Computed values

At the r2SCAN+rVV10 level, Nb (100) (Im-3m) on MnIr (110) (P4/mmm) shows a work of separation of 4.54 J/m², a shortest distance across of 2.39 Å and a contact potential of -1.24 eV.